[HSEsol] La2GaAlO6 (R-3): unit-cell volume (hexagonal axes, 30 atoms) = 330.6 Å³
[HSE12s] Y2AsO2 (I4/mmm): cell volume (10 atoms) = 180.8 Å³, volume per atom = 18.08 Å³
[r2SCAN-L] LaNiGe2Sn (I4mm): unit cell volume (10 atoms) = 207.6 Å³
[HSEsol] baghdadite (Ca3ZrSi2O9): cell volume = 765.6 Å³, number of formula units Z = 4, volume per atom = 12.76 Å³